Simulation summary

Ni2O3 (No. 70), double counting: following, bands: r2scan, kelvin: 600, wavelength: 633 | r2SCAN+DMFT at 600 K with no U on the anions, paramagnetic, at long wavelengths | n(ω→0) from DMFT 4.31
Nb3V3O8 (P21) | r2SCAN+DMFT at 600 K with no U on the anions, paramagnetic, at long wavelengths | n(ω→0) from DMFT 3.30